When hexagonal CrAs₂ (chromium diarsenide) (space group P6₃/mmc) is calculated with r2SCAN0, the cell volume V is 98.29 Å³ and the number of atoms in the cell is 6. When monoclinic Cd₃HgSe₃Te (space group Cm) is calculated with SOGGA11, the unit cell volume (16 atoms) is 537.0 Å³ and the volume per atom is 33.56 Å³. When MgPtBi (space group F-43m) is calculated with r2SCAN+rVV10, the unit cell volume is 267.0 Å³ and the number of formula units Z is 4. When hexagonal ZrNbTe₂ (space group P6̄m2) is calculated with r2SCAN+rVV10, the cell volume is 90.72 Å³ and the number of formula units Z is 1. When tetragonal TiIrRhIn (space group I4̄m2) is calculated with HSE06, the volume of the conventional unit cell is 123.5 Å³ and the number of formula units Z is 2. When monoclinic LaHTeSe (space group Pm) is calculated with N12-SX, the unit cell volume (Z = 2) is 221.4 Å³ and the volume per atom is 27.67 Å³. When monoclinic PrBiHf₂O₇ (space group Cc) is calculated with r2SCAN, the volume of the conventional unit cell (Z = 8) is 1264 Å³. We ran PBE+D3 on tetragonal Cr₅B₃ (space group I4/mcm) and found that its unit cell volume is 286.4 Å³, its number of formula units Z is 4 and its volume per atom is 8.950 Å³. We ran r2SCAN on tetragonal CuMnS₂ (space group I4̄2d) and found that its unit cell volume is 303.0 Å³ and its number of formula units Z is 4. We ran PBEsol on monoclinic Ca₂MgB₂O₆ (space group C2/m) and found that its unit cell volume is 225.7 Å³ and its number of atoms in the cell is 22. When tetragonal Ni₁₅Zn₄Ga (space group P4/mmm) is calculated with r2SCAN, the unit cell volume (Z = 1) is 220.6 Å³. When monoclinic Cs₂BaCd₂S₄ (space group C2/m) is calculated with PBEsol, the volume of the unit cell is 559.1 Å³ and the number of formula units Z is 2. When tetragonal Sr₂PbTi₃O₉ (space group P4/mmm) is calculated with r2SCAN, the unit cell volume (15 atoms) is 181.0 Å³. We ran EAM (force field) on CuPt-type PdAg and found that its cell volume V (hexagonal axes) is 94.14 Å³ and its number of formula units Z is 3. We ran r2SCAN+U on triclinic K₂NiNp₃O₁₂ (space group P1̄) and found that its unit-cell volume is 313.2 Å³ and its number of atoms in the cell is 18. When tetragonal WGa₃ (space group I4/mmm) is calculated with PBE, the volume of the unit cell (8 atoms) is 125.1 Å³ and the volume per atom is 15.64 Å³. When In2CS (space group P-4m2) is calculated with r2SCAN, the unit cell volume (4 atoms) is 83.03 Å³. We ran PBE on orthorhombic YNbO₄ (yttrium orthoniobate) (space group Cmmm) and found that its unit cell volume is 161.6 Å³, its number of atoms in the cell is 12 and its volume per atom is 13.47 Å³. We ran MACE-MPA-0+D3(BJ) (machine-learned potential) on wurtzite copper monochloride and found that its conventional cell volume (Z = 2) is 75.39 Å³. We ran r2SCAN on YSc3C3 (space group R3c) and found that its cell volume V (hexagonal axes, 42 atoms) is 606.1 Å³ and its volume per atom is 14.43 Å³. We ran r2SCAN on tetragonal YPt₂Ge₂ (space group I4/mmm) and found that its unit cell volume is 184.8 Å³ and its number of formula units Z is 2. We ran LDA on triclinic NaLiCu₂O₄ (space group P1̄) and found that its volume of the conventional unit cell is 79.09 Å³ and its number of formula units Z is 1. When B1 caesium fluoride is calculated with SevenNet-0 (machine-learned potential), the unit cell volume is 229.2 Å³, the number of formula units Z is 4 and the volume per atom is 28.65 Å³. When trigonal AlGeO₃ (space group P3̄1m) is calculated with r2SCAN, the volume of the conventional unit cell (10 atoms) is 116.5 Å³.